Calculated properties

formula; symmetry; case; theory; isomer shift against CaSnO3 or SnO2 (Sn) [mm/s]; quadrupole splitting (Sn) [mm/s]; field gradient Vzz (Sn) [×10²¹ V/m²]; field gradient's asymmetry (Sn)
Ca3Ga2Sn2; #12; tin-119 Mössbauer spectra; r2SCAN; 2.01; -1.25; 14.8; 0.33